Calculated properties

| formula | symmetry | method | cell volume [Å³] | number of atoms in the cell |
|---|---|---|---|---|
| Ba3I8Rb2 | C2/m, #12 | r²SCAN+rVV10 | 1454 | 26 |